With DFT-HSE06, we obtain for a (010)-oriented surface of Hg2(H4TeO6)(H6TeO6)·2H2O in P-1 (O-terminated, with H (out of HO), H, O (out of HO), O, H (out of HO), H2Te, O (out of HO) and O beneath, from the bulk band edges) a surface ionization potential (IP) of 6.97 eV. With DFT-HSE06, we obtain for a (010)-oriented surface of CsH3P2O6 in P-1 (terminated by H (out of CsH), with a half layer of H2O2 and O beneath, from the bulk band edges) a surface ionization potential (IP) of 8.37 eV. With DFT-HSE06, we obtain for a (100)-oriented surface of ordered In0.5Al0.5Sb in P-4m2 (InSb-terminated, with AlSb beneath, from the bulk band edges) a surface ionization potential (IP) of 4.93 eV. Calculations on a (100)-oriented surface of silver tetrathiophosphate (Ag3PS4) in Pmn21 (AgS-terminated, with AgPS2 beneath, from the bulk band edges) with DFT-r2SCAN yield a surface ionization potential (IP) of 5.60 eV. Calculations on a (10-2)-oriented surface of RbBa2(N3)5 in P2/c (N-terminated, with N and Ba beneath, from the bulk band edges) with DFT-r2SCAN yield a surface ionization potential (IP) of 5.81 eV. Calculations on a (102)-oriented surface of lanthanum copper oxyselenide (LaCuOSe) in P4/nmm (CuO-terminated, with Se beneath, from the bulk band edges) with DFT-HSE06 yield a surface ionization potential (IP) of 4.44 eV. Calculations on a two-dimensional (2D) nanosheet of In8Te2Se3S3 in Cm (2 layers) with HISS (remark: doubtful) yield a surface ionization potential (IP) of 6.03 eV. With DFT-r2SCAN, we obtain for a (110)-oriented surface of CuSbOSe in Aem2 (Sb-terminated, with Se beneath, from the bulk band edges) a surface ionization potential (IP) of 4.80 eV.